orthorhombic Ti3B3N [Cmcm] by DFT (r2SCAN) => K0 249 GPa
triclinic V5Mg8O16 [P1] by DFT (r2SCAN) => K0 168 GPa
Sr2InBi4 [I4/mmm] by r2SCAN+rVV10 => K0 41 GPa
Zr6AgIn [Pm-3] by DFT (r2SCAN) => K0 103 GPa
cubic InCuRh2 [Fm-3m] by DFT (r2SCAN) => K0 187 GPa
BaSrPtI [P21/m] by PET-MAD-S 1.6 (machine-learned potential) => K0 31 GPa
Cs3BaSrAu4Bi [R3m] by r2SCAN+rVV10 => K0 25 GPa
Na3V(SO4)3 [P-1] by r2SCAN+U => K0 44 GPa
tetragonal InAu4Sc3 [P4/mmm] by DFT (r2SCAN) => K0 111 GPa
LaRh2Ge [Cmcm] by DFT (r2SCAN) => K0 133 GPa
trigonal IrScSrO6 [P312] by DFT (r2SCAN) => K0 92 GPa
hexagonal Al3CuMg3Ge2 [P-62m] by DFT (r2SCAN) => K0 77 GPa